Simulation summary

| compound | symmetry | method | result |
|---|---|---|---|
| Co3Ga | Fm-3m | PBEsol+DMFT | largest paramagnetic-state d-shell local moment at long times 1.698 μ_B; instantaneous d-shell moment (maximum over sites) 1.914 μ_B |
| Ti2Se3 | C2/c | r²SCAN | average volume per atom 20.5 A^3/atom |